Compound  Space group  System  Method  Result
calcite-type AlBO3  R-3c  gap: G0W0  the Bethe-Salpeter equation (on r2SCAN's bands)  S_1 exciton binding energy (BSE) 1.403 eV; energy of the first bright exciton relative to the lowest singlet exciton 656 meV; energy spacing from the lowest singlet exciton (S_1) to the first nondark one 616 meV; first bright exciton's total oscillator strength 3.55 per nm³; lowest bright exciton oscillator strength for optimally polarised light 5.3 per nm³; ΔE_ST 235.4 meV
SmAlH6  R-3m  -  the Bethe-Salpeter equation (on r2SCAN's bands)  S_1 exciton binding energy (BSE) 0.226 eV; lowest bright exciton oscillator strength for optimally polarised light 2.8 per nm³; first bright exciton's total oscillator strength 1.86 per nm³; energy spacing from the lowest singlet exciton (S_1) to the first nondark one 35 meV; energy of the first bright exciton relative to the lowest singlet exciton 35 meV
LiSrB3S6  Cc  -  the Bethe-Salpeter equation (on r2SCAN's bands)  S_1 exciton binding energy (BSE) 1.079 eV; energy of the first bright exciton relative to the lowest singlet exciton 322 meV; energy spacing from the lowest singlet exciton (S_1) to the first nondark one 0.000 meV; first bright exciton's total oscillator strength 0.73 per nm³; lowest bright exciton oscillator strength for optimally polarised light 2.2 per nm³; ΔE_ST 256.5 meV
Rb3Y(BO3)2  P-3m1  -  the Bethe-Salpeter equation (on r2SCAN's bands)  S_1 exciton binding energy (BSE) 0.747 eV; ΔE_ST 33.1 meV; energy spacing from the lowest singlet exciton (S_1) to the first nondark one 543 meV
HfTi2O6  I41/amd  gap: G0W0  the Bethe-Salpeter equation (on r2SCAN's bands)  S_1 exciton binding energy (BSE) 0.365 eV; energy of the first bright exciton relative to the lowest singlet exciton 69 meV; ΔE_ST 19.8 meV
β-TaON  P2_1/c  -  the Bethe-Salpeter equation (on r2SCAN's bands)  S_1 exciton binding energy (BSE) 0.185 eV; ΔE_ST 23.9 meV; lowest bright exciton oscillator strength for optimally polarised light 0.5 per nm³; first bright exciton's total oscillator strength 0.17 per nm³; energy spacing from the lowest singlet exciton (S_1) to the first nondark one 0.000 meV; energy of the first bright exciton relative to the lowest singlet exciton 36 meV
BeCN2  Cc  -  the Bethe-Salpeter equation (on r2SCAN's bands)  S_1 exciton binding energy (BSE) 0.584 eV; energy of the first bright exciton relative to the lowest singlet exciton 0.000 meV; energy spacing from the lowest singlet exciton (S_1) to the first nondark one 0.000 meV; first bright exciton's total oscillator strength 2.59 per nm³; lowest bright exciton oscillator strength for optimally polarised light 7.8 per nm³; ΔE_ST 397.0 meV
PbHfO3  R-3  gap: HSE06  the Bethe-Salpeter equation (on r2SCAN's bands)  S_1 exciton binding energy (BSE) 0.686 eV; energy of the first bright exciton relative to the lowest singlet exciton 0.000 meV; energy spacing from the lowest singlet exciton (S_1) to the first nondark one 0.000 meV; first bright exciton's total oscillator strength 6.22 per nm³; lowest bright exciton oscillator strength for optimally polarised light 9.3 per nm³; ΔE_ST 374.7 meV